Simulation summary

formula  space group  system  functional  remark  result
Hf<sub>2</sub>Te  I4/mmm, No. 139  on the lattice of Ti2Te  HSE06 hybrid DFT  -  electronic density of states near the Fermi level (within about 0.2 eV) 0.395 states/eV per atom; mean magnitude of the group velocity on the Fermi surface 7.712 10⁵ m/s
Sc<sub>2</sub>FeGa<sub>4</sub>Sn<sub>2</sub>  I4/mmm, No. 139  +0.75% biaxial strain in the (001) plane  r2SCAN+SOC  doubtful  electronic density of states near the Fermi level (within about 0.2 eV) 0.249 states/eV per atom
TiRuAs  P-62m, No. 189  on the lattice of TiFeAs  DFT-LDA  -  electronic density of states near the Fermi level (within about 0.2 eV) 0.695 states/eV per atom
(110)-oriented Mg<sub>3</sub>PtAu<sub>2</sub> surface  P4/mmm, No. 123  9.0 Å film  WC  doubtful  electronic density of states near the Fermi level (within about 0.2 eV) 0.392 states/eV per atom
Ta<sub>2</sub>Pd  P4/nmm, No. 129  -  vdW-DF-cx  -  electronic density of states near the Fermi level (within about 0.2 eV) 0.818 states/eV per atom
ZrVSn  I4/mmm, No. 139  -  HSE06 hybrid DFT  -  electronic density of states near the Fermi level (within about 0.2 eV) 0.438 states/eV per atom
β-chromium heminitride  P-31m, No. 162  +3% uniaxial strain along [1-100], other dimensions held  WC  -  electronic density of states near the Fermi level (within about 0.2 eV) 1.045 states/eV per atom
Ga<sub>5</sub>N<sub>2</sub>P<sub>2</sub>Sb  R3m, No. 160  -  N12  doubtful  electronic density of states near the Fermi level (within about 0.2 eV) 0.186 states/eV per atom